DFT results

Compound	Space group	Functional	Volume of the conventional unit cell [Å³]	Number of atoms in the cell	Volume per atom [Å³]
monoclinic Mg3Ga8	C2/m	r2SCAN	403.3	22	18.33